1. KVP2S7 in C2: DFT (r2SCAN) average phonon frequency of the K atoms 62 1/cm, average phonon frequency of the V atoms 204 1/cm, average phonon frequency of the P atoms 399 1/cm, average phonon frequency of the S atoms 242 1/cm
2. Cs6K3AlSb4 in P6_3/mmc: r2SCAN+rVV10 average phonon frequency of the Cs atoms 50 1/cm, average phonon frequency of the K atoms 104 1/cm, average phonon frequency of the Al atoms 242 1/cm, average phonon frequency of the Sb atoms 77 1/cm
3. MnP2S6 in C2: r2SCAN+rVV10 first moment of the normalized phonon density of states 279 1/cm, ΘD from the first moment of the phonon DOS 535 K, width of the widest forbidden frequency range between phonon bands 102 1/cm, zero-point energy (ZPE) 51.8 meV atom⁻¹, specific heat cv at 298 K 0.609 J/(g K)
4. BiNbO4 in C2/c: DFT (r2SCAN) average phonon frequency of the Bi atoms 87 1/cm, average phonon frequency of the Nb atoms 255 1/cm, average phonon frequency of the O atoms 397 1/cm
5. Ge2B2O5 in P1: DFT (r2SCAN) average phonon frequency of the Ge atoms 171 1/cm, average phonon frequency of the B atoms 863 1/cm, average phonon frequency of the O atoms 526 1/cm
6. LiMoO2 in R-3m: r2SCAN+U average phonon frequency of the Li atoms 290 1/cm, average phonon frequency of the Mo atoms 217 1/cm, average phonon frequency of the O atoms 432 1/cm
7. MgGaAlO4 in P4_122: DFT (r2SCAN) average phonon frequency of the Mg atoms 378 1/cm, average phonon frequency of the Ga atoms 253 1/cm, average phonon frequency of the Al atoms 429 1/cm, average phonon frequency of the O atoms 510 1/cm
8. Mn2FeGe5 in P-4n2: DFT (r2SCAN) first moment of the normalized phonon density of states 181 1/cm, ΘD from the first moment of the phonon DOS 347 K, width of the widest forbidden frequency range between phonon bands 0 1/cm, zero-point energy (ZPE) 33.6 meV atom⁻¹, specific heat cv at 298 K 0.351 J/(g K)
9. CsMgF3 (caesium magnesium fluoride) in Pm-3m: DFT (r2SCAN) average phonon frequency of the Cs atoms 101 1/cm, average phonon frequency of the Mg atoms 277 1/cm, average phonon frequency of the F atoms 251 1/cm
10. RbTlSiS3 in C2/m: r2SCAN+rVV10 average phonon frequency of the Rb atoms 69 1/cm, average phonon frequency of the Tl atoms 45 1/cm, average phonon frequency of the Si atoms 387 1/cm, average phonon frequency of the S atoms 224 1/cm
11. Nb4SiSe8 in R3m: DFT (r2SCAN) average phonon frequency of the Nb atoms 192 1/cm, average phonon frequency of the Si atoms 318 1/cm, average phonon frequency of the Se atoms 163 1/cm
12. Bi2Ge3Se6 in R3m: r2SCAN+rVV10 first moment of the normalized phonon density of states 112 1/cm, ΘD from the first moment of the phonon DOS 216 K, width of the widest forbidden frequency range between phonon bands 0 1/cm, zero-point energy (ZPE) 20.9 meV atom⁻¹, specific heat cv at 298 K 0.240 J/(g K)
13. Cu2FeInSe4 in I-42m: DFT (r2SCAN) average phonon frequency of the Cu atoms 122 1/cm, average phonon frequency of the Fe atoms 188 1/cm, average phonon frequency of the In atoms 118 1/cm, average phonon frequency of the Se atoms 154 1/cm
14. Sr2C3 in Fdd2: DFT (r2SCAN) average phonon frequency of the Sr atoms 124 1/cm, average phonon frequency of the C atoms 603 1/cm
15. Ba4CaMn2MoO12 in R3m: r2SCAN+U average phonon frequency of the Ba atoms 90 1/cm, average phonon frequency of the Ca atoms 278 1/cm, average phonon frequency of the Mn atoms 340 1/cm, average phonon frequency of the Mo atoms 265 1/cm, average phonon frequency of the O atoms 397 1/cm
16. ZnCN2 (zinc carbodiimide) in I-42d: DFT (r2SCAN) average phonon frequency of the Zn atoms 176 1/cm, average phonon frequency of the C atoms 868 1/cm, average phonon frequency of the N atoms 609 1/cm
17. Cr2NiB2 in Immm: DFT (r2SCAN) average phonon frequency of the Cr atoms 261 1/cm, average phonon frequency of the Ni atoms 240 1/cm, average phonon frequency of the B atoms 576 1/cm
18. Ca2Cr2O7 in P-1: r2SCAN+U first moment of the normalized phonon density of states 371 1/cm, ΘD from the first moment of the phonon DOS 713 K, width of the widest forbidden frequency range between phonon bands 118 1/cm, zero-point energy (ZPE) 69.1 meV atom⁻¹, specific heat cv at 298 K 0.698 J/(g K)
19. AgPb4O4Cl in P4/n: r2SCAN+rVV10 average phonon frequency of the Ag atoms 87 1/cm, average phonon frequency of the Pb atoms 90 1/cm, average phonon frequency of the O atoms 352 1/cm, average phonon frequency of the Cl atoms 135 1/cm
20. CaY3Mn4O12 in Pm: r2SCAN+U first moment of the normalized phonon density of states 330 1/cm, ΘD from the first moment of the phonon DOS 634 K, width of the widest forbidden frequency range between phonon bands 0 1/cm, zero-point energy (ZPE) 61.5 meV atom⁻¹, specific heat cv at 298 K 0.554 J/(g K)
21. PdGaF6 in P-1: DFT (r2SCAN) average phonon frequency of the Pd atoms 227 1/cm, average phonon frequency of the Ga atoms 246 1/cm, average phonon frequency of the F atoms 317 1/cm
22. MgHg2CdSe4 in I-42m: r2SCAN+rVV10 average phonon frequency of the Mg atoms 247 1/cm, average phonon frequency of the Hg atoms 58 1/cm, average phonon frequency of the Cd atoms 98 1/cm, average phonon frequency of the Se atoms 144 1/cm
23. Zr3Zn3N in Fd-3m: DFT (r2SCAN) average phonon frequency of the Zr atoms 167 1/cm, average phonon frequency of the Zn atoms 154 1/cm, average phonon frequency of the N atoms 467 1/cm
24. CdIn4As4Se in R3m: r2SCAN+rVV10 average phonon frequency of the Cd atoms 97 1/cm, average phonon frequency of the In atoms 122 1/cm, average phonon frequency of the As atoms 172 1/cm, average phonon frequency of the Se atoms 144 1/cm